Calculated properties

P-3m1 PtS2(0001) on Cmcm CaSO4(100)
functional: r2SCAN+rVV10
work of separation (WoS): 0.317 J m⁻²
minimum distance across the interface d_min: 3.07 Å
interface dipole potential step ΔV: 0.0150 eV

P6₃/mmc GaSe(0001) on top of Cm ScAl₃N₄(010) [wurtzite (11-20)]
functional: r2SCAN+rVV10
work of separation (WoS): 0.340 J m⁻²
minimum distance across the interface d_min: 2.99 Å
interface dipole potential step ΔV: 0.0351 eV

Ir(001) on ZnO(11−20) (wurtzite structure)
functional: r2SCAN+rVV10
remark: this method failed a lab check: a work of adhesion's change between two substrates
interfacial cleavage energy: 1.94 J m⁻²
work of adhesion (limited to the metal's work of cohesion): 1.94 J m⁻²
θ_c: 117 °

P6₃/mmc Mg(101̄1) on top of C2/c Cu₆Sn₅(110)
functional: r2SCAN+rVV10
work of separation (WoS): 1.75 J m⁻²
minimum distance across the interface d_min: 2.53 Å
contact potential difference V_CPD: -0.492 eV

P6̄m2 WC(101̄1) on top of P3̄m1 MgO₂H₂(0001)
functional: r2SCAN+rVV10
remark: this method failed a lab check: work of separation
work of separation (WoS): 0.782 J m⁻²

Au(111) on baddeleyite-structured ZrO₂(111)
functional: r2SCAN+rVV10
remark: this method failed a lab check: a work of adhesion's change between two substrates
interfacial cleavage energy: 0.660 J m⁻²
work of adhesion (limited to the metal's work of cohesion): 0.663 J m⁻²
θ_c: 117 °

TiAl(101) on YTaO₄(010)
functional: r2SCAN+rVV10
remark: this method failed its lab check
interfacial cleavage energy: 1.46 J m⁻²
work of adhesion (limited to the metal's work of cohesion): 1.46 J m⁻²
θ_c: 107 °

Pnma PtSi(101) on top of P3̄m1 Ge₂As₂Te₅(0001)
functional: r2SCAN+rVV10
remark: this method failed a lab check: work of separation
work of separation (WoS): 0.98 J m⁻²